r2SCAN predicts that SrCo3Si7 (R-3c, No. 167) has a volume of 13.7 Å³/atom. r2SCAN gives chalcopyrite CdSiAs2 a volume of 23.9 Å³/atom. r2SCAN+U+rVV10 gives MnF5 (Pbcm, No. 57) a volume of 12.5 Å³/atom. HSE06 predicts that Y2Hf3N4 (P-3m1, No. 164) has a volume of 14.1 Å³/atom. r2SCAN+rVV10 predicts that Te5Se (I4/mmm) has a volume of 30.3 Å³/atom. r2SCAN gives Ga2AlN3 (P3m1, No. 156) (+1% biaxial strain in the (0001) plane) a volume of 11.3 Å³/atom. r2SCAN predicts that Sr2CaPd7B2 (R-3m, No. 166) has a volume of 17.3 Å³/atom. HSE06 predicts that Sn2Ge3S2Se3 (R3m) (at 0.5 GPa) has a volume of 23.8 Å³/atom.